Crystal & Symmetry & System & Method & Remark & Result \\
\hline
CaF$_{6}$Ti & R$\bar{3}$, rhombohedral & - & DFT (r2SCAN) & - & VB1–VB2 splitting 0.00 eV \\
UO2(H2PO2)2·H2O & P21/c & - & r2SCAN+rVV10 & - & electron density-of-states effective mass 49 mₑ; effective density of states in the conduction band at room temperature 8.6e+21 cm^-3; ΔE to next CB 0.00 eV; hole effective mass m$_{h}$* 4.5 mₑ; m$_{h}$* (DOS) 3.6 mₑ; effective density of states in the valence band at room temperature 1.7e+20 cm^-3 \\
SSeSn$_{2}$ & Pmn2$_{1}$, orthorhombic & at 300 K & r2SCAN+rVV10 & - & κ$_{L}$ 1.8 W/(m·K); κ$_{lat}$ without phonon-isotope scattering 1.8 W/(m·K); lattice thermal conductivity κ$_{L}$ for 100 nm grains 1.4 W/(m·K); lattice contribution to the thermal diffusivity 1.1 mm²/s; isochoric heat capacity per unit volume 1.54 MJ/(m³ K); heat-capacity-weighted anharmonic linewidth (% of frequency) 2.1 \\
Pd$_{2}$Si$_{2}$Zr & I4/mmm, tetragonal & - & DFT (r2SCAN) & - & shear modulus 62.7 GPa; modulus of elasticity 168 GPa; ν 0.34; crystal density 7.57 g/cm³; incompressibility K 171 GPa; universal anisotropic index 0.25 \\
Hf$_{2}$Mo$_{3}$Nb & R$\bar{3}$m, rhombohedral & neutral niobium vacancy, 24-atom cell & MS-PBEl & - & DOS within ~0.4 eV of E$_{F}$ 0.854 states/eV per atom \\
Ca$_{2}$NaO$_{5}$Ta & Immm, orthorhombic & - & CAM-B3LYP & without LO-TO splitting & maximum zone-center phonon frequency (no LO-TO splitting) 777 cm⁻¹ \\
CaGa$_{2}$In$_{4}$ & Cmmm, orthorhombic & - & DFT (r2SCAN) & - & real part of the dielectric function at 633 nm -23; imaginary part of the relative permittivity at 633 nm 29 \\
Cl$_{4}$GaK & Pnna, orthorhombic & - & r2SCAN+rVV10 & - & E$_{f}$ -1.8 eV per atom \\
(331)-oriented GaIn$_{7}$P$_{8}$ surface & F$\bar{4}$3m, cubic & - & r2SCAN+rVV10 & may be polar & E$_{surf}$ 1.0 J/m^2 \\
cubic HfO$_{2}$(111)/hexagonal GaN(0001)B interface, lattice match 3 & - & - & r2SCAN+rVV10 & - & W$_{sep}$ 3.15 J/m^2; shortest interatomic distance across the interface 1.93 Å; interface dipole -0.798 eV \\
CuPd$_{2}$Sn & Fm$\bar{3}$m, cubic & - & DFT (PBEsol) & - & minimum optical phonon frequency ω$_{min}$ at the Γ point (imaginary modes negative) 126.6 cm⁻¹ \\
As$_{2}$F$_{7}$Rb & P1, triclinic & - & r2SCAN+SOC & - & r2SCAN-calculated gap including spin-orbit effects 5.46 eV \\